Computed values

compound  symmetry  method  unit-cell volume (Z = 1) [Å³]
AuAgCu6In4  P3m1  DFT-r2SCAN  191.7